r²SCAN predicts that a N dopant on an O site paired with a N dopant on an O site (N_O–N_O) in zinc(II) oxide (remark: the host may rearrange around N_O–N_O(+3)) has an E(2+/3+) - E_VBM of -0.22 eV. DD-RSH-CAM gives a F dopant on an O site (F_O) in magnesium diselenite (Pbcn, no. 60) (8d site (0.19, 0.21, 0.16)) an E(0/+) - E_VBM of 2.99 eV, an E_CBM - E(0/+) of 2.83 eV, an E(−/0) - E_VBM of 3.69 eV and an E_CBM - E(−/0) of 2.14 eV. r2SCAN with HSE06 band edges gives O vacancy in Mg2(SeO3)F2 (Pnma) (site 4c at 0.16 0.25 0.1) (remark: further charges may be stable) an E(+/2+) - E_VBM of 1.83 eV, an E_CBM - E(+/2+) of 4.98 eV, an E(0/+) - E_VBM of 2.60 eV and an E_CBM - E(0/+) of 4.20 eV. r2SCAN with HSE06 band edges predicts that a C dopant on a Ga site (C_Ga) in iron trigallide (P4_2/mnm, no. 136) (crystallographic site 4c, frac. coords. [0, 0.5, 0]) (remark: further charges may be stable) has an E(0/+) - E_VBM of 0.96 eV and an E_CBM - E(0/+) of 0.01 eV. HSE gives a native Zr interstitial (Zr_i) in Mg4ZrN4 (P-1, no. 2) an E(3+/4+) - E_VBM of 1.56 eV and an E_CBM - E(3+/4+) of 0.85 eV. r²SCAN predicts that S on O's site next to a vacancy of O in monoclinic HfO2 (P21/c) (remark: a level of S_O–v_O may be missing) has an E(2+/4+) - E_VBM of 0.82 eV, an E(+/2+) - E_VBM of 3.48 eV, an E(0/+) - E_VBM of 3.71 eV and an E(2−/0) - E_VBM of 4.53 eV. DD-RSH-CAM gives a H interstitial (H_i) in Hg2P2Se6 (C2/c, no. 15) an E(−/+) - E_VBM of 1.57 eV and an E_CBM - E(−/+) of 0.57 eV. r2SCAN+rVV10 with HSE06 band edges predicts that a missing Mg atom (v_Mg) in MgSnAsP (I2_12_12_1, no. 24) has an E(+/2+) - E_VBM of 0.41 eV, an E_CBM - E(+/2+) of 1.30 eV, an E(0/+) - E_VBM of 0.65 eV, an E_CBM - E(0/+) of 1.06 eV, an E(2−/0) - E_VBM of 0.83 eV and an E_CBM - E(2−/0) of 0.89 eV. r2SCAN+rVV10 with HSE06 band edges gives a missing Se atom (v_Se) in silicon diselenide (I-42d, no. 122) an E(0/2+) - E_VBM of 0.56 eV, an E_CBM - E(0/2+) of 2.71 eV, an E(−/0) - E_VBM of 2.35 eV, an E_CBM - E(−/0) of 0.93 eV, an E(2−/−) - E_VBM of 2.65 eV and an E_CBM - E(2−/−) of 0.63 eV. HSE predicts that a H interstitial (H_i) in ordered Sr0.25Ca0.75Te (Cmmm, no. 65) has an E(−/+) - E_VBM of 1.07 eV and an E_CBM - E(−/+) of 1.25 eV. HSE gives N on S's site in AgCuHgSiS4 (I-4) (remark: further charges may be stable) an E(−/0) - E_VBM of 0.61 eV and an E_CBM - E(−/0) of 0.85 eV. r2SCAN with HSE06 band edges predicts that a H interstitial (H_i) in MgBeSn2P4 (I-4, no. 82) has an E(−/+) - E_VBM of 1.25 eV and an E_CBM - E(−/+) of 0.63 eV. r2SCAN+rVV10 with HSE06 band edges predicts that a missing Mg atom (v_Mg) in BaMg2P2 (P-3m1, no. 164) has an E(2−/−) - E_VBM of 0.76 eV and an E_CBM - E(2−/−) of 1.02 eV. r²SCAN predicts that Al on Si's site next to a vacancy of Si in 3C-SiC (F-43m) (remark: Al_Si–v_Si(+1) can rearrange into a lower defect; Al_Si–v_Si(0) can rearrange into a lower defect; Al_Si–v_Si can rearrange into a lower defect) has an E(0/+) - E_VBM of -0.13 eV. r²SCAN gives a missing Al atom paired with a H interstitial (v_Al–H_i) in α-aluminium oxide (remark: the host may rearrange around v_Al–H_i(+2); the host may rearrange around v_Al–H_i(+1)) an E(+/2+) - E_VBM of -0.17 eV. DD-RSH-CAM gives a Zn interstitial (Zn_i) in low quartz (silicon dioxide) (remark: further charges may be stable) an E(+/2+) - E_VBM of 6.81 eV, an E_CBM - E(+/2+) of 4.14 eV, an E(0/+) - E_VBM of 7.18 eV and an E_CBM - E(0/+) of 3.76 eV. HSE gives a B dopant on an O site (B_O) in zirconium oxide (Pca2_1, no. 29) (crystallographic site 4a located at 0.23, 0.96, 0.75) an E(+/3+) - E_VBM of 3.94 eV and an E_CBM - E(+/3+) of 1.57 eV. r2SCAN with HSE06 band edges gives a missing Cu atom (v_Cu) in CuBO2 (I-42d, no. 122) (remark: further charges may be stable; Its formation energy is below zero at every Fermi level, so either the crystal takes up this defect in bulk, or a competing phase that would limit it isn't listed) an E(−/0) - E_VBM of 1.11 eV and an E_CBM - E(−/0) of 1.80 eV. HSE predicts that a vacancy of Ge next to a vacancy of O in α-quartz GeO2 (P3121) (remark: the host may rearrange around v_Ge–v_O(-4); v_Ge–v_O(-4) may not be converged; v_Ge–v_O can rearrange into a lower defect) has an E(4−/2−) - E_VBM of 5.42 eV and an E_CBM - E(4−/2−) of 0.05 eV. HSE gives a missing Al atom (Va_Al) in aluminum orthovanadate (P-1, no. 2) (site multiplicity 2, Wyckoff letter i, coordinates 0.46, 0.38, 0.71) an E(−/0) - E_VBM of 1.85 eV, an E_CBM - E(−/0) of 2.87 eV, an E(3−/−) - E_VBM of 2.12 eV and an E_CBM - E(3−/−) of 2.59 eV. HSE predicts that a Cu interstitial (Cu_i) in cristobalite-type boron phosphate (I-4, no. 82) (remark: further charges may be stable) has an E(+/2+) - E_VBM of 2.00 eV and an E_CBM - E(+/2+) of 7.52 eV. HSE gives a missing Au atom (v_Au) in Ag3AuSeS (I2_13, no. 199) an E(−/+) - E_VBM of 0.34 eV and an E_CBM - E(−/+) of 0.67 eV. r2SCAN with HSE06 band edges predicts that a F dopant on a S site (F_S) in CuCdGaS3 (Cm, no. 8) (crystallographic site 2a located at 0.51, 0, 0.23) has an E(0/+) - E_VBM of 1.39 eV, an E_CBM - E(0/+) of 0.02 eV, an E(−/0) - E_VBM of 1.40 eV and an E_CBM - E(−/0) of 0.02 eV. r2SCAN with HSE06 band edges gives a Li dopant on a Sr site (Li_Sr) in Sr2GaSbO6 (I4/m, no. 87) (remark: further charges may be stable) an E(−/0) - E_VBM of 0.80 eV and an E_CBM - E(−/0) of 2.44 eV.